Au5AlSn2 [C2/m]; r2SCAN meta-GGA; mean Bader basin volume V_Bader of Au 23.1 Å3; mean Bader basin volume V_Bader of Al 7.8 Å3; mean Bader basin volume V_Bader of Sn 20.0 Å3
VNiRuRh intermetallic [Pmmm]; r2SCAN meta-GGA; mean Bader basin volume V_Bader of V 9.0 Å3; mean Bader basin volume V_Bader of Ni 11.1 Å3; mean Bader basin volume V_Bader of Ru 15.1 Å3; mean Bader basin volume V_Bader of Rh 15.2 Å3